Calculated properties

Y6FeAs2 [P-62m] was studied in r2SCAN (remark: doubtful), where its cell volume V (Z = 1) equals 226.2 Å³.

Within PET-MAD-S 1.6+D3(BJ) (machine-learned potential), C4H6N2S3 [P21/c] is found to have a conventional cell volume of 1478 Å³ and a number of atoms in the cell of 120.

BaMgSb2Sr [Cmc21] was studied in r²SCAN+rVV10, where its unit-cell volume (Z = 4) equals 707.4 Å³.

MgCuO2 [R-3m] was studied in PBEsol, where its volume of the conventional unit cell (hexagonal axes) equals 112.1 Å³ and its number of formula units Z equals 3.